r²SCAN predicts that hexagonal LaZnSi (lanthanum zinc silicide) (P63/mmc, hexagonal) has a ΔE_hull of 0.0 meV per atom, a crystal binding energy relative to isolated atoms of 4.08 eV per atom, a total DOS at the Fermi energy of 0.64 per eV per atom, an unrenormalised electronic heat capacity coefficient of 4.53 mJ/(mol K²) and a theoretical density of 5.71 g/cm³. r2SCAN+rVV10 gives orthorhombic Li2PtBr5 (lithium platinum bromide) (Cmcm, orthorhombic) a ΔE_hull of 58 meV per atom, a crystal binding energy relative to isolated atoms of 3.09 eV per atom, a total DOS at the Fermi energy of 0.06 per eV per atom, an unrenormalised electronic heat capacity coefficient of 1.12 mJ/(mol K²), a theoretical density of 4.85 g/cm³ and a ΔEf with SOC of -0.985 eV per atom. r²SCAN predicts that tetragonal Ti3TcZn2 intermetallic (P4/mmm, tetragonal) has a ΔE_hull of 5 meV per atom, a crystal binding energy relative to isolated atoms of 4.26 eV per atom, a total DOS at the Fermi energy of 0.55 per eV per atom, an unrenormalised electronic heat capacity coefficient of 7.86 mJ/(mol K²) and a theoretical density of 6.78 g/cm³. r2SCAN+U gives monoclinic Ni3Ag3TeO8 (C2/m, monoclinic) a ΔE_hull of 24 meV per atom, a total DOS at the Fermi energy of 0.22 per eV per atom, an unrenormalised electronic heat capacity coefficient of 7.8 mJ/(mol K²), a theoretical density of 6.43 g/cm³ and a ΔEf with SOC of -0.902 eV per atom. r²SCAN gives tetragonal CaMnIrP2 (calcium manganese iridium phosphide) (I-4m2, tetragonal) a ΔE_hull of 122 meV per atom, a crystal binding energy relative to isolated atoms of 4.73 eV per atom, a total DOS at the Fermi energy of 0.30 per eV per atom, an unrenormalised electronic heat capacity coefficient of 3.50 mJ/(mol K²), a theoretical density of 7.27 g/cm³ and a ΔEf with SOC of -0.879 eV per atom. r²SCAN gives tetragonal AuSn3 intermetallic (I-42m, tetragonal) a ΔE_hull of 121 meV per atom, a crystal binding energy relative to isolated atoms of 3.25 eV per atom, a total DOS at the Fermi energy of 0.41 per eV per atom, an unrenormalised electronic heat capacity coefficient of 3.84 mJ/(mol K²), a theoretical density of 9.22 g/cm³ and a ΔEf with SOC of 0.044 eV per atom. r²SCAN gives HfZr2NiAg2Al3 (Amm2) a ΔE_hull of 70 meV per atom, a crystal binding energy relative to isolated atoms of 4.72 eV per atom, a total DOS at the Fermi energy of 0.42 per eV per atom, an unrenormalised electronic heat capacity coefficient of 8.82 mJ/(mol K²), a theoretical density of 7.51 g/cm³ and a ΔEf with SOC of -0.403 eV per atom. r²SCAN predicts that monoclinic Ti2Mo intermetallic (C2/m, monoclinic) has a ΔE_hull of 0.0 meV per atom, a crystal binding energy relative to isolated atoms of 5.09 eV per atom, a total DOS at the Fermi energy of 1.00 per eV per atom, an unrenormalised electronic heat capacity coefficient of 7.11 mJ/(mol K²) and a theoretical density of 6.50 g/cm³. r²SCAN gives monoclinic V3Cr7 intermetallic (C2/m, monoclinic) a ΔE_hull of 30 meV per atom, a crystal binding energy relative to isolated atoms of 3.81 eV per atom, a total DOS at the Fermi energy of 0.66 per eV per atom, an unrenormalised electronic heat capacity coefficient of 15.5 mJ/(mol K²) and a theoretical density of 6.68 g/cm³. r²SCAN predicts that Nb4SiC2As (P-6m2) has a ΔE_hull of 40 meV per atom, a crystal binding energy relative to isolated atoms of 6.74 eV per atom, a total DOS at the Fermi energy of 0.30 per eV per atom, an unrenormalised electronic heat capacity coefficient of 5.68 mJ/(mol K²) and a theoretical density of 7.31 g/cm³. r²SCAN predicts that cubic BaPu2O4 (barium plutonium oxide) (Fd-3m, cubic) has a ΔE_hull of 0.0 meV per atom, a crystal binding energy relative to isolated atoms of 6.09 eV per atom, a total DOS at the Fermi energy of 0.04 per eV per atom, an unrenormalised electronic heat capacity coefficient of 0.63 mJ/(mol K²), a theoretical density of 8.50 g/cm³ and a ΔEf with SOC of -3.228 eV per atom. r²SCAN predicts that tetragonal Ti3Ni12Sb (titanium nickel antimonide) (P4/mmm, tetragonal) has a ΔE_hull of 20 meV per atom, a crystal binding energy relative to isolated atoms of 4.89 eV per atom, a total DOS at the Fermi energy of 0.40 per eV per atom, an unrenormalised electronic heat capacity coefficient of 15.2 mJ/(mol K²), a theoretical density of 8.61 g/cm³ and a ΔEf with SOC of -0.361 eV per atom. r²SCAN predicts that orthorhombic Zr2Rh3Ga9 intermetallic (Cmcm, orthorhombic) has a ΔE_hull of 0.0 meV per atom, a crystal binding energy relative to isolated atoms of 4.47 eV per atom, a total DOS at the Fermi energy of 0.18 per eV per atom, an unrenormalised electronic heat capacity coefficient of 5.9 mJ/(mol K²) and a theoretical density of 8.47 g/cm³. r²SCAN gives orthorhombic ZrWMo intermetallic (Imma, orthorhombic) a ΔE_hull of 4 meV per atom, a crystal binding energy relative to isolated atoms of 6.56 eV per atom, a total DOS at the Fermi energy of 0.46 per eV per atom, an unrenormalised electronic heat capacity coefficient of 3.24 mJ/(mol K²), a theoretical density of 11.17 g/cm³ and a ΔEf with SOC of -0.120 eV per atom. r²SCAN predicts that tetragonal Sr2CuAu3Al4 intermetallic (P-4m2, tetragonal) has a ΔE_hull of 31 meV per atom, a crystal binding energy relative to isolated atoms of 3.80 eV per atom, a total DOS at the Fermi energy of 0.46 per eV per atom, an unrenormalised electronic heat capacity coefficient of 11.0 mJ/(mol K²), a theoretical density of 7.50 g/cm³ and a ΔEf with SOC of -0.616 eV per atom. r²SCAN predicts that monoclinic Fe4Pd5Pt2 intermetallic (C2/m, monoclinic) has a ΔE_hull of 34 meV per atom, a crystal binding energy relative to isolated atoms of 4.78 eV per atom, a total DOS at the Fermi energy of 0.59 per eV per atom, an unrenormalised electronic heat capacity coefficient of 15.4 mJ/(mol K²), a theoretical density of 12.16 g/cm³ and a ΔEf with SOC of -0.185 eV per atom. r²SCAN predicts that tetragonal Y5Pd4In intermetallic (P4/mmm, tetragonal) has a ΔE_hull of 37 meV per atom, a crystal binding energy relative to isolated atoms of 4.77 eV per atom, a total DOS at the Fermi energy of 0.54 per eV per atom, an unrenormalised electronic heat capacity coefficient of 12.6 mJ/(mol K²) and a theoretical density of 7.29 g/cm³. r²SCAN predicts that trigonal TiTaP2 (titanium tantalum phosphide) (P-3m1, trigonal) has a ΔE_hull of 106 meV per atom, a crystal binding energy relative to isolated atoms of 5.92 eV per atom, a total DOS at the Fermi energy of 0.67 per eV per atom, an unrenormalised electronic heat capacity coefficient of 6.32 mJ/(mol K²), a theoretical density of 7.67 g/cm³ and a ΔEf with SOC of -1.063 eV per atom. r²SCAN gives LaZnIn (P63/mmc) a ΔE_hull of 96 meV per atom, a crystal binding energy relative to isolated atoms of 3.10 eV per atom, a total DOS at the Fermi energy of 0.27 per eV per atom, an unrenormalised electronic heat capacity coefficient of 1.92 mJ/(mol K²) and a theoretical density of 6.99 g/cm³. r²SCAN gives monoclinic In2GaF6 (indium gallium fluoride) (C2/m, monoclinic) a ΔE_hull of 16 meV per atom, a crystal binding energy relative to isolated atoms of 3.96 eV per atom, a total DOS at the Fermi energy of 0.05 per eV per atom, an unrenormalised electronic heat capacity coefficient of 1.17 mJ/(mol K²) and a theoretical density of 5.30 g/cm³. r²SCAN gives tetragonal Pd2Pt3Ag intermetallic (P4/mmm, tetragonal) a ΔE_hull of 38 meV per atom, a crystal binding energy relative to isolated atoms of 4.70 eV per atom, a total DOS at the Fermi energy of 1.13 per eV per atom, an unrenormalised electronic heat capacity coefficient of 16.02 mJ/(mol K²), a theoretical density of 16.23 g/cm³ and a ΔEf with SOC of -0.013 eV per atom. r²SCAN predicts that tetragonal La14MgIn intermetallic (P4/mmm, tetragonal) has a ΔE_hull of 21 meV per atom, a crystal binding energy relative to isolated atoms of 3.79 eV per atom, a total DOS at the Fermi energy of 1.08 per eV per atom, an unrenormalised electronic heat capacity coefficient of 40.6 mJ/(mol K²) and a theoretical density of 6.08 g/cm³. r²SCAN predicts that Li2Rh2P (P4/mbm) has a ΔE_hull of 0.0 meV per atom, a crystal binding energy relative to isolated atoms of 4.13 eV per atom, a total DOS at the Fermi energy of 0.27 per eV per atom, an unrenormalised electronic heat capacity coefficient of 3.15 mJ/(mol K²) and a theoretical density of 5.69 g/cm³. r²SCAN gives orthorhombic Mg3Pd2In9 intermetallic (Immm, orthorhombic) a ΔE_hull of 101 meV per atom, a crystal binding energy relative to isolated atoms of 2.68 eV per atom, a total DOS at the Fermi energy of 0.32 per eV per atom, an unrenormalised electronic heat capacity coefficient of 10.4 mJ/(mol K²) and a theoretical density of 6.87 g/cm³. r²SCAN predicts that rhombohedral CaAg4ZnGa2 intermetallic (R-3m, rhombohedral) has a ΔE_hull of 126 meV per atom, a crystal binding energy relative to isolated atoms of 2.71 eV per atom, a total DOS at the Fermi energy of 0.33 per eV per atom, an unrenormalised electronic heat capacity coefficient of 6.24 mJ/(mol K²) and a theoretical density of 7.40 g/cm³. r²SCAN gives rhombohedral Zr6ON (R32, rhombohedral) a ΔE_hull of 6 meV per atom, a crystal binding energy relative to isolated atoms of 6.50 eV per atom, a total DOS at the Fermi energy of 0.72 per eV per atom, an unrenormalised electronic heat capacity coefficient of 13.60 mJ/(mol K²) and a theoretical density of 6.61 g/cm³. r²SCAN predicts that tetragonal YGa6Al intermetallic (P4/mmm, tetragonal) has a ΔE_hull of 129 meV per atom, a crystal binding energy relative to isolated atoms of 3.27 eV per atom, a total DOS at the Fermi energy of 0.36 per eV per atom, an unrenormalised electronic heat capacity coefficient of 6.88 mJ/(mol K²) and a theoretical density of 6.04 g/cm³. r²SCAN gives tetragonal V3CrPt12 intermetallic (P4/mmm, tetragonal) a ΔE_hull of 0.0 meV per atom, a crystal binding energy relative to isolated atoms of 5.84 eV per atom, a total DOS at the Fermi energy of 0.96 per eV per atom, an unrenormalised electronic heat capacity coefficient of 36.3 mJ/(mol K²), a theoretical density of 17.86 g/cm³ and a ΔEf with SOC of -0.472 eV per atom. r²SCAN gives tetragonal Sc2Co intermetallic (I4/mmm, tetragonal) a ΔE_hull of 0.0 meV per atom, a crystal binding energy relative to isolated atoms of 4.50 eV per atom, a total DOS at the Fermi energy of 0.40 per eV per atom, an unrenormalised electronic heat capacity coefficient of 2.82 mJ/(mol K²) and a theoretical density of 4.31 g/cm³. r²SCAN gives rhombohedral Hf3MoFe8 intermetallic (R3m, rhombohedral) a ΔE_hull of 57 meV per atom, a crystal binding energy relative to isolated atoms of 5.31 eV per atom, a total DOS at the Fermi energy of 0.55 per eV per atom, an unrenormalised electronic heat capacity coefficient of 15.6 mJ/(mol K²), a theoretical density of 10.57 g/cm³ and a ΔEf with SOC of -0.140 eV per atom. r²SCAN gives orthorhombic ScHf2Co intermetallic (Pnma, orthorhombic) a ΔE_hull of 86 meV per atom, a crystal binding energy relative to isolated atoms of 5.49 eV per atom, a total DOS at the Fermi energy of 0.87 per eV per atom, an unrenormalised electronic heat capacity coefficient of 8.16 mJ/(mol K²), a theoretical density of 9.78 g/cm³ and a ΔEf with SOC of -0.128 eV per atom. r²SCAN predicts that cubic Co20Al3B6 (cobalt aluminum boride) (Fm-3m, cubic) has a ΔE_hull of 34 meV per atom, a crystal binding energy relative to isolated atoms of 5.11 eV per atom, a total DOS at the Fermi energy of 0.86 per eV per atom, an unrenormalised electronic heat capacity coefficient of 58.6 mJ/(mol K²) and a theoretical density of 7.82 g/cm³.